antifluorite lithium sulphide (at 20 GPa) was studied in PBE, where its Poisson's ratio (Voigt–Reuss–Hill average) equals 0.320, its aggregate compressional wave velocity VP equals 8.839 km/s, its transverse sound velocity vt of the polycrystalline aggregate equals 4.548 km/s and its Debye temperature ΘD from the average sound velocity equals 667.7 K.